Ca$_2$SnGeO$_6$ (R3), (2-1-13)-oriented surface by r2SCAN → surface energy 1.12 J/m2
potassium sodium tin phosphide K$_3$Na$_2$SnP$_3$ (Cmce), Na-on-K antisite, Wyckoff position 8f (0, 0.24, 0.18), at the chemical potential limit most favorable to the defect by r2SCAN+rVV10 with HSE06 band edges → formation energy with the Fermi level at midgap 0.14 eV
triclinic Ag₂IrCl₂F₄ (P1̄, no. 2) by r2SCAN shifted to the HSE06 gap → RI (long-wavelength limit) 1.92, electronic dielectric constant 3.67, refractive index at a wavelength of 589 nm 1.94, static electronic birefringence 0.057, double refraction for 589 nm light 0.216, E$_{onset}$ (direct absorption, α = 1/μm) 1.81 eV
barium rhodium phosphide Ba$_3$Rh$_7$P$_2$ (R-3m) by r2SCAN → ⟨ε$_2$^inter⟩ (800–2500 nm) 34
Li3GeF7 (Cm) by r2SCAN → electron effective mass m$_n$* (density of states) 0.87 mₑ, electron effective density of states (Nc) at 300 K 2e+19 cm⁻³, E$_{CB2}$ − E$_{CB1}$ 3.61 eV, hole DOS effective mass 38 mₑ, effective DOS N$_v$ (T = 300 K) 5.9e+21 cm⁻³, energy offset between the first and second valence bands 0.29 eV
intermetallic NiPdPt$_2$ (R-3m) by r2SCAN → NN Ni–Pt separation 2.59 Å, distance between nearest palladium atoms 2.74 Å
single-layer SnSe$_2$ contacted by AuIn$_2$(111) by r2SCAN+rVV10 with HSE06 band edges (remark: this method failed a lab check: a barrier's change between two contacts, against spectra) → electron barrier height 0.0452 eV, hole barrier height 1.39 eV
gold tin fluoride Au$_2$SnF$_8$ (P-1) by r2SCAN+rVV10 → elastic stiffness C44 21.5 GPa, elastic stiffness C55 29.0 GPa, elastic stiffness C66 13.1 GPa, elastic stiffness C14 10.9 GPa, elastic stiffness C15 4.4 GPa, elastic stiffness C16 10.9 GPa
intermetallic Fe$_5$Sn (C2/m), recoil-free γ-ray resonance absorption by tin-119 by r2SCAN → Sn Mössbauer shift δ (w.r.t. CaSnO$_3$ or SnO$_2$) 1.35 mm/s, Sn quadrupole splitting 0.19 mm/s, V$_{zz}$(Sn) -2.23 ×10²¹ V/m², η$_Q$(Sn) 0.29
Al(100) [Fm-3m] grown on MgGeAs$_2$(110) [I-42d] by r2SCAN+rVV10 (remark: this method failed a lab check: work of separation) → work of interfacial separation 1.11 J/m2
intermetallic MgNbCo$_2$ (Fm-3m), (110)-oriented surface, t$_{film}$ = 4.2 Å by rVV10+SOC → magnetic moment per atom 0.00 μ_B/atom
sodium uranium bromide NaUBr$_5$ (C2/c) by r2SCAN+U shifted to the HSE06 gap → RI (long-wavelength limit) 1.79, electronic dielectric constant 3.22, refractive index at a wavelength of 589 nm 1.84, static electronic birefringence 0.071, double refraction for 589 nm light 0.084, Abbe number 22
NaCl-type mercuric telluride, at 4 GPa by TASK → average DOS within approximately ±0.2 eV of the Fermi level 0.513 states/eV per atom, mean carrier speed at the Fermi energy 8.646 10⁵ m/s
intermetallic Hf$_2$GaBi$_3$ (P-4m2), -3% (001) biaxial strain by PET-MAD-S 1.6 (machine-learned potential) → energy difference ΔE with respect to the unstrained lattice 21.46 meV atom⁻¹, mean in-plane normal stress in the tension-positive convention -5.183 GPa
strontium nickel hafnium sulfide SrNiHfS$_3$ (P2$_1$/m) by r2SCAN → saturation magnetisation μ_0M_s 0.007 T, DOS spin polarization at E$_F$ 8 %
intermetallic Ba$_5$Au$_2$Ga (I4/mcm) by r2SCAN → Ba 5d partial density of states at the Fermi level per eV per Ba atom 0.82, Au 5d partial density of states at the Fermi level per eV per Au atom 0.039, Ga 4s partial density of states at the Fermi level per eV per Ga atom 0.023, Ga 4p partial density of states at the Fermi level per eV per Ga atom 1.19
manganese disulfide (MnS$_2$) (R-3m) by rVV10 → softest optical mode frequency at q = 0 (negative if unstable) 239.3 1/cm
potassium uranium selenide KUSe$_4$ (C2/m) by r2SCAN+rVV10 → density 5.68 g/cm3, energy relative to the most stable decomposition products 63 meV atom⁻¹, energy of cohesion 4.12 eV per atom
InGa$_3$P$_3$As (R3m) by PBEsol → softest optical mode frequency at q = 0 (negative if unstable) 42.28 1/cm
Cs6OBr4 (R-3c) by HSE06 → computed smallest direct gap 3.14 eV, computed E$_g$^SOC 3.14 eV
tantalum cadmium nitride Ta$_3$CdN (Cmcm) by PBEsol (remark: without LO-TO splitting) → top zone-centre optical mode 696 1/cm
Rh4BeSi2 (P4/mmm) by r2SCAN → Rh 4d partial density of states at the Fermi level per eV per Rh atom 0.33, Si 3p partial density of states at the Fermi level per eV per Si atom 0.16
In5AlP4As2 (P3m1), +2% biaxial strain in the (11-20) plane by SevenNet-0+D3(BJ) (machine-learned potential) → energy difference ΔE with respect to the unstrained lattice 6.327 meV atom⁻¹, mean in-plane normal stress in the tension-positive convention 1.982 GPa
potassium trichlorocuprate(I) (K$_2$CuCl$_3$) (I4/mmm) by TASK → conduction-band effective mass 0.61 mₑ
Ca$_{11}$Pd$_2$Ge$_{17}$O$_{48}$ (P1) by HSE06 → computed E$_g$^SOC 3.47 eV, density 4.86 g/cm3, energy relative to the most stable decomposition products 29 meV atom⁻¹
cerium praseodymium promethium nitride Ce$_3$PrPm$_2$N$_6$ (C2/m) by r2SCAN → ΔH$_f$ -1.67 eV per atom
intermetallic MgScPd$_6$ (P4/mmm), neutral Pd-on-Mg antisite, cell size N$_{atoms}$ = 32 by r2SCAN → average DOS within approximately ±0.4 eV of the Fermi level 0.801 states/eV per atom
C11H10Cl2N2O9 (P21212) by r2SCAN+rVV10 → conduction-band effective mass 4.50 mₑ
zinc metastannate (ZnSnO$_3$) (P4/mbm) by MACE-MPA-0 (machine-learned potential) → ΔH$_f$ -1.36 eV per atom
Pt$_3$SSe$_2$Te$_3$ (Cm), isolated sheet, 2 ML by r2SCAN+rVV10 → cleaving energy 0.59 J/m2
Mg2CdHg4S7 (R3m), +1% biaxial strain in the (0001) plane by HSE06 → out-of-plane strain normal to (0001) -0.837 %
half-Heusler ScPdSb, N dopant on a Sb site, at the chemical potential limit most favorable to the defect by r2SCAN with HSE06 band edges (remark: further charges may be stable) → E$_f$(q = -1, E$_F$ = E$_{VBM}$) 5.03 eV, E$_f$(q = -2, E$_F$ = E$_{VBM}$) 5.25 eV